Calculated properties

1. lithium zinc germanide (Li2ZnGe) (space group No. 216): LAK unit cell volume (16 atoms) 232.3 Å³
2. chalcopyrite CuInS2 (space group I-42d): DFT-PBE unit-cell volume (Z = 4) 348.2 Å³
3. TaSn (space group Pnma): DFT (r2SCAN) cell volume 171.0 Å³, number of atoms in the cell 8, volume per atom 21.38 Å³
4. Cd(OH)F (space group No. 160): r2SCAN+rVV10 unit cell volume (hexagonal axes, Z = 3) 151.8 Å³
5. WO3 (space group Pm-3m): DFT-PBEsol unit cell volume (Z = 1) 55.21 Å³
6. zinc gallium oxide (Zn2Ga2O5) (space group No. 12): DFT (r2SCAN) unit-cell volume 1462 Å³, number of formula units Z 16
7. Li2H4TeO6 (space group No. 15): r2SCAN+rVV10 volume of the conventional unit cell 428.0 Å³, number of formula units Z 4, volume per atom 8.230 Å³
8. cerium promethium samarium nitride (CePm2Sm3N6) (space group No. 12): DFT (r2SCAN) volume of the unit cell (24 atoms) 390.0 Å³
9. Ar (space group No. 223): r2SCAN+D3(BJ) (remark: doubtful: two programs disagree under rVV10) volume of the conventional unit cell (8 atoms) 317.1 Å³
10. cesium aluminum oxide (CsAlO2) (space group No. 227): hybrid DFT (HSE06) volume of the conventional unit cell 536.6 Å³, number of atoms in the cell 32, volume per atom 16.77 Å³
11. KNaTeBr4Cl2 (space group No. 5): DFT-PBEsol volume of the unit cell (18 atoms) 618.2 Å³, volume per atom 34.34 Å³
12. strontium calcium aluminum nitride (Sr2CaAlN3) (space group No. 123): BEEF-vdW volume of the conventional unit cell (Z = 1) 132.8 Å³
13. potassium cadmium arsenide (K4CdAs2) (space group No. 166): r2SCAN+rVV10 cell volume V (hexagonal axes, 21 atoms) 789.4 Å³
14. Cd2ZnF6 (space group P-3m1): WC cell volume 108.8 Å³, number of formula units Z 1, volume per atom 12.09 Å³
15. RbHg2BO3F2 (space group R32): SevenNet-l3i5 (machine-learned potential) unit-cell volume (hexagonal axes, Z = 3) 577.6 Å³
16. Ti5Se3S3Cl8 (space group P3): r2SCAN+rVV10 cell volume V (19 atoms) 489.8 Å³, volume per atom 25.78 Å³
17. platinum palladium selenide (PtPdSe4) (space group No. 12): rev-vdW-DF2 unit-cell volume 268.3 Å³, number of formula units Z 2
18. lead tin niobium sulfide (PbSnNb2S4) (space group No. 156): DFT (r2SCAN) unit cell volume (8 atoms) 174.8 Å³
19. HfZr2S3Te3 (space group No. 8): r2SCAN+D3(BJ) unit cell volume (Z = 2) 486.4 Å³
20. Ag3P2Te (space group No. 14): DFT (r2SCAN) unit cell volume 530.4 Å³, number of atoms in the cell 24
21. SiOS (space group No. 24): DFT (r2SCAN) unit cell volume 221.9 Å³, number of formula units Z 4
22. Be3CdTe4 (space group P-43m): DFT (r2SCAN) unit cell volume 205.0 Å³, number of atoms in the cell 8
23. Nb2AlC MAX phase (space group P63/mmc): DFT (r2SCAN) conventional cell volume (Z = 2) 116.4 Å³, volume per atom 14.55 Å³
24. scandium titanium oxide (Sc2Ti2O7) (space group No. 227): DFT-PBEsol volume of the conventional unit cell 932.5 Å³, number of atoms in the cell 88
25. manganese nickel silicide (MnNiSi4) (space group No. 123): DFT-PBEsol volume of the conventional unit cell (Z = 1) 76.27 Å³
26. silver niobium oxide (AgNbO3) (space group No. 12): DFT (r2SCAN) unit-cell volume (40 atoms) 570.0 Å³, volume per atom 14.25 Å³
27. Mg2CoNiIr2 intermetallic (space group No. 40): DFT (r2SCAN) unit cell volume 348.2 Å³, number of formula units Z 4
28. SmRh3 intermetallic (space group No. 166): DFT-PBE volume of the conventional unit cell (hexagonal axes, Z = 9) 641.9 Å³
29. KAu5 (space group P6/mmm): DFT (r2SCAN) conventional cell volume (Z = 1) 128.3 Å³, volume per atom 21.39 Å³
30. YbNiGa intermetallic (space group No. 62): DFT (r2SCAN) unit cell volume (Z = 4) 208.3 Å³
31. Si3Ge2 (space group No. 166): optB88-vdW unit cell volume (hexagonal axes) 274.8 Å³, number of formula units Z 3
32. RuPt intermetallic (space group No. 187): DFT-PBEsol unit-cell volume 28.40 Å³, number of atoms in the cell 2